{"compound": "HoMnSn2", "space_group": "P2_1/m, No. 11", "method": "DFT-r2SCAN", "remark": "4f moments left out", "net moment [μB per atom]": 0.00}
{"compound": "InTi5Se2S6", "space_group": "C2/m, No. 12", "method": "DFT-r2SCAN", "net moment [μB per atom]": 0.00}
{"compound": "Sc4Co3Pd", "space_group": "P4/mmm, No. 123", "method": "DFT-r2SCAN", "net moment [μB per atom]": 0.17}
{"compound": "CoAl2O4", "space_group": "Fd-3m, No. 227", "method": "r2SCAN+U", "net moment [μB per atom]": 0.00}